First-principles data

crystal	space group	method	average of the 3 shortest interatomic distances from the Te site [angstrom]
PtTe2	P21/c	r2SCAN+rVV10	2.738